olivine-type Tm2ZnS4 was studied in vdW-DF2, where its conventional cell volume equals 694.4 Å³, its number of atoms in the cell equals 28 and its volume per atom equals 24.80 Å³. Within SevenNet-0 (machine-learned potential), H1 O1 Se1 Y1 (P2_1/m) is found to have a unit cell volume of 135.1 Å³, a number of formula units Z of 2 and a volume per atom of 16.89 Å³. Within PBE, NaCl-type CuO is found to have a volume of the unit cell (8 atoms) of 76.58 Å³ and a volume per atom of 9.573 Å³. Al1 As2 In5 P4 (P3m1) was studied in r2SCAN+D4, where its cell volume equals 305.4 Å³ and its number of formula units Z equals 1. Sc2AlGe2 (P4/mbm) was studied in PBE, where its unit cell volume (Z = 2) equals 184.6 Å³ and its volume per atom equals 18.46 Å³. Cd2 S1 Te1 (P4/mmm) was studied in PBE, where its volume of the conventional unit cell equals 99.96 Å³, its number of formula units Z equals 1 and its volume per atom equals 24.99 Å³. Within r2SCAN+D4, α-Sr3(PO4)2 (R-3m) is found to have a unit cell volume (hexagonal axes) of 494.1 Å³ and a number of atoms in the cell of 39. Lu5In3 (P63/mcm) was studied in PBEsol, where its unit-cell volume equals 416.5 Å³ and its number of formula units Z equals 2. Mo1 O12 W3 (P1) was studied in PET-OMat-S (machine-learned potential), where its conventional cell volume equals 227.2 Å³ and its number of formula units Z equals 1. In1 O1 Sc1 Se2 (P4/nmm) was studied in SevenNet-l3i5 (machine-learned potential), where its cell volume (10 atoms) equals 211.4 Å³. Within rev-vdW-DF2, Al3P5N8 (Pmm2) is found to have a conventional cell volume (Z = 1) of 191.6 Å³. Within PET-OMat-S (machine-learned potential), Ge1 Pt1 Zr1 (Pnma) is found to have a unit-cell volume of 208.8 Å³ and a number of atoms in the cell of 12. LaNbO4 (I41/a) was studied in PBE, where its conventional cell volume (Z = 4) equals 345.6 Å³. Br3 Ca1 Rb1 (Pnma) was studied in PBE, where its cell volume V equals 726.4 Å³ and its number of atoms in the cell equals 20. FeCdSb2S2 (Pm) was studied in SevenNet-l3i5 (machine-learned potential), where its conventional cell volume equals 126.1 Å³ and its number of atoms in the cell equals 6. Within optB88-vdW, BeAl2O4 (Pnma) is found to have a unit cell volume of 232.7 Å³ and a number of atoms in the cell of 28. Within r2SCAN, Al1 Ca1 La2 O1 (P4/mmm) is found to have a volume of the unit cell of 122.9 Å³ and a number of atoms in the cell of 5. Nb1 Ni1 Si1 (I4/mmm) was studied in PBEsol, where its unit cell volume (Z = 4) equals 159.7 Å³. Within rVV10, ZrMoSe2Te2 (P2/m) is found to have a unit cell volume of 155.0 Å³ and a number of formula units Z of 1. C3H20N4Se10 (Fmm2) was studied in rVV10, where its cell volume (Z = 4) equals 2321 Å³ and its volume per atom equals 15.68 Å³. CrB-type YGe (Cmcm) was studied in LDA, where its cell volume (8 atoms) equals 171.1 Å³. Pb3SnS4 (C2/c) was studied in r2SCAN, where its cell volume V equals 836.6 Å³, its number of atoms in the cell equals 32 and its volume per atom equals 26.14 Å³. Bi2 P1 Pd3 (Cmc2_1) was studied in r2SCAN, where its volume of the conventional unit cell equals 475.0 Å³ and its number of formula units Z equals 4. Within PET-OMat-S+D3(BJ) (machine-learned potential), Cu2 Mg1 S1 Se3 Si1 (Cm) is found to have a volume of the unit cell of 330.0 Å³, a number of atoms in the cell of 16 and a volume per atom of 20.62 Å³. Ba2 S4 Si1 (P2_1/m) was studied in PBEsol, where its conventional cell volume (Z = 2) equals 363.8 Å³ and its volume per atom equals 25.98 Å³. Cr2 Cs3 I9 (R-3c) was studied in r2SCAN+U+rVV10, where its conventional cell volume (hexagonal axes, Z = 6) equals 3370 Å³. Hg2 Se4 Te1 Zn3 (R3m) was studied in PBEsol, where its volume of the unit cell (hexagonal axes, 30 atoms) equals 783.0 Å³ and its volume per atom equals 26.10 Å³. Within r2SCAN, Sc2 Se1 Te1 (R-3m) is found to have a unit cell volume (hexagonal axes) of 274.2 Å³ and a number of formula units Z of 3. Cs1 K1 Si2 (I4_1/acd) was studied in r2SCAN+rVV10, where its volume of the unit cell equals 2140 Å³ and its number of formula units Z equals 16. Ba1 K2 Na4 O6 Sr2 (P-3m1) was studied in r2SCAN+rVV10, where its unit cell volume (15 atoms) equals 255.0 Å³. Within r2SCAN, CaNi4Ga2 (P42/mnm) is found to have a cell volume V (Z = 2) of 196.4 Å³. Ni2 Pd1 Sn1 (P6_3/mmc) was studied in LAK, where its conventional cell volume equals 122.6 Å³ and its number of atoms in the cell equals 8.